DFT results

At the PBEsol level, LaGa2 in P6/mmm, #191 shows a unit cell volume of 69.81 Å³ and a number of atoms in the cell of 3.

According to optB86b-vdW, FeZn in Pm-3m has a unit cell volume (Z = 1) of 24.35 Å³.

At the r2SCAN level, cubic SbNa3 in Fm-3m, #225 shows a unit cell volume (Z = 4) of 413.7 Å³ and a volume per atom of 25.86 Å³.

At the revTPSS level, ScFeCo2 in R-3m, #166 shows a unit cell volume (hexagonal axes, Z = 9) of 470.2 Å³.

At the HSE06+D3 level, C6H7ClO3 in P1, #1 shows a unit cell volume of 161.4 Å³ and a number of atoms in the cell of 17.

According to r2SCAN+U, tungsten trifluoride (WF3) in R32, #155 has a unit cell volume (hexagonal axes) of 352.3 Å³ and a number of formula units Z of 6.

At the PBEsol level, Ba3NbFe2S9 in P-3m1, #164 shows a unit cell volume (Z = 1) of 310.6 Å³.

According to PW91, ScInAl2N4 in Pm has a unit cell volume (8 atoms) of 103.9 Å³.

According to PBE, Si2GeC in P-4m2, #115 has a unit cell volume of 61.69 Å³ and a number of formula units Z of 1.

At the GFN1-xTB (tight binding) level, Sn6O in P-31m shows a unit cell volume of 126.4 Å³, a number of atoms in the cell of 7 and a volume per atom of 18.06 Å³.

At the SevenNet-0 (machine-learned potential) level, BaSr2Hf3O9 in P-3m1, #164 shows a unit cell volume (15 atoms) of 216.2 Å³.

At the PBEsol level, Ca2Zr3O8 in C2/m shows a unit cell volume (Z = 2) of 366.1 Å³ and a volume per atom of 14.08 Å³.

According to PBEsol, BaCa2Sn in Cmcm has a unit cell volume of 610.9 Å³ and a number of atoms in the cell of 16.

At the AM05 level, IrCo3 in Pm-3m, #221 (remark: doubtful) shows a unit cell volume of 44.62 Å³, a number of formula units Z of 1 and a volume per atom of 11.16 Å³.

At the r2SCAN+rVV10 level, La2Os2I in C2/m, #12 shows a unit cell volume of 287.2 Å³, a number of formula units Z of 2 and a volume per atom of 28.72 Å³.

At the MACE-MPA-0 (machine-learned potential) level, In2GaPAs2 in P3m1, #156 shows a unit cell volume of 160.3 Å³ and a number of atoms in the cell of 6.

According to r2SCAN, LiRaRhF6 in P312, #149 has a unit cell volume (9 atoms) of 143.0 Å³ and a volume per atom of 15.89 Å³.

According to PBEsol, HfTi3N4Se2 in Cm, #8 has a unit cell volume of 262.7 Å³ and a number of atoms in the cell of 20.

According to r2SCAN+D4, Heusler Rh2MnSn in Fm-3m has a unit cell volume of 242.1 Å³ and a number of atoms in the cell of 16.

At the r2SCAN+rVV10 level, CaAgMg2GaTe5 in C2221 shows a unit cell volume of 1357 Å³, a number of atoms in the cell of 40 and a volume per atom of 33.93 Å³.

According to PET-MAD-S 1.6 (machine-learned potential), Pb2GeSn in R-3m, #166 has a unit cell volume (hexagonal axes) of 846.1 Å³ and a number of formula units Z of 6.

At the r2SCANh level, Zn7Be24GeTe32 in R3m, #160 shows a unit cell volume (hexagonal axes) of 4625 Å³ and a number of formula units Z of 3.

According to PBEsol, SrCa3Pt4Ga2 in C2 has a unit cell volume of 425.6 Å³, a number of atoms in the cell of 20 and a volume per atom of 21.28 Å³.

According to SevenNet-0 (machine-learned potential), Ag2CoBr4 in I-42m has a unit cell volume (14 atoms) of 459.4 Å³.